{"formula": "orthorhombic AuCa2Sn", "sg": "Amm2, no. 38", "xc": "r²SCAN", "imaginary part of the interband dielectric function at 3 eV": 9.5, "imaginary part of the interband dielectric function at 5 eV": 4.8}
{"formula": "orthorhombic AuCu5Pd6", "sg": "Cmmm, no. 65", "xc": "r²SCAN", "imaginary part of the interband dielectric function at 3 eV": 9.8, "imaginary part of the interband dielectric function at 5 eV": 5.4}
{"formula": "tetragonal AlNi4PPd", "sg": "P4/mmm, no. 123", "xc": "r²SCAN", "imaginary part of the interband dielectric function at 3 eV": 13, "imaginary part of the interband dielectric function at 5 eV": 5.4}
{"formula": "tetragonal AuNi2Sc3", "sg": "P4/mmm, no. 123", "xc": "r²SCAN", "imaginary part of the interband dielectric function at 3 eV": 9.6, "imaginary part of the interband dielectric function at 5 eV": 10}
{"formula": "tetragonal AlPd4Y5", "sg": "P4/mmm, no. 123", "xc": "r²SCAN", "imaginary part of the interband dielectric function at 3 eV": 6.4, "imaginary part of the interband dielectric function at 5 eV": 9.9}
{"formula": "tetragonal LaMgOY2", "sg": "P4/mmm, no. 123", "xc": "r²SCAN", "imaginary part of the interband dielectric function at 0.5 eV": 40, "imaginary part of the interband dielectric function at 0.75 eV": 26, "imaginary part of the interband dielectric function at 1 eV": 21, "imaginary part of the interband dielectric function at 1.25 eV": 18, "imaginary part of the interband dielectric function at 1.5 eV": 20, "imaginary part of the interband dielectric function at 2 eV": 22}
{"formula": "hexagonal InS2Ta", "sg": "P63/mmc, no. 194", "xc": "r²SCAN", "imaginary part of the interband dielectric function at 0.5 eV": 38, "imaginary part of the interband dielectric function at 0.75 eV": 37, "imaginary part of the interband dielectric function at 1 eV": 22, "imaginary part of the interband dielectric function at 1.25 eV": 8.6, "imaginary part of the interband dielectric function at 1.5 eV": 5.1, "imaginary part of the interband dielectric function at 2 eV": 8.9}
{"formula": "tetragonal BaP2Ru2", "sg": "I4/mmm, no. 139", "xc": "r²SCAN", "imaginary part of the interband dielectric function at 3 eV": 14, "imaginary part of the interband dielectric function at 5 eV": 8.0}
{"formula": "orthorhombic Ge8RhSc4", "sg": "Pmm2, no. 25", "xc": "r²SCAN", "imaginary part of the interband dielectric function at 3 eV": 16, "imaginary part of the interband dielectric function at 5 eV": 9.1}
{"formula": "orthorhombic CaCd2Pd", "sg": "Pnma, no. 62", "xc": "r²SCAN", "imaginary part of the interband dielectric function at 3 eV": 7.9, "imaginary part of the interband dielectric function at 5 eV": 3.8}
{"formula": "orthorhombic AgCa2Ga5", "sg": "Cmcm, no. 63", "xc": "r²SCAN", "imaginary part of the interband dielectric function at 3 eV": 16, "imaginary part of the interband dielectric function at 5 eV": 4.7}
{"formula": "hexagonal Ir3Y7", "sg": "P63mc, no. 186", "xc": "r²SCAN", "imaginary part of the interband dielectric function at 3 eV": 13, "imaginary part of the interband dielectric function at 5 eV": 6.5}